Simulation summary

1. La₂NTe (space group P4/nmm): r2SCAN+rVV10 d_NN(La–N) 2.26 Å, d_NN(La–Te) 3.36 Å
2. Sc2HfZr5 (space group I4mm): r²SCAN shortest Zr–Zr distance 2.97 Å, d_NN(Hf–Zr) 3.16 Å, d_NN(Sc–Zr) 3.16 Å
3. LiTlNpBr₅ (space group C2/c): r2SCAN+rVV10 d_NN(Li–Br) 2.49 Å, d_NN(Np–Br) 2.88 Å, d_NN(Tl–Br) 3.25 Å
4. C₁₂H₁₇OP (space group P2₁): r2SCAN+rVV10 d_NN(C–H) 1.08 Å, shortest C–C distance 1.39 Å, d_NN(P–O) 1.50 Å